compound; symmetry; method; result
MgYLuO4; I4mm; PBEsol; "unit cell volume 160.8 Å³; number of atoms in the cell 14; volume per atom 11.49 Å³"
RbCe(CO3)2; C2/c; r²SCAN+U; unit cell volume (40 atoms) 590.8 Å³
intermetallic LiTa₃Os₄; #139; r2SCAN; "volume of the unit cell 243.2 Å³; number of atoms in the cell 16"
GeHf5N8; I-4; LDA; "unit cell volume 347.1 Å³; number of formula units Z 2"